Simulation summary

Q: What does r²SCAN+rVV10 give for TlPb5Cl11 (C2/m)?
A: The energy of formation is -1.34 eV/atom.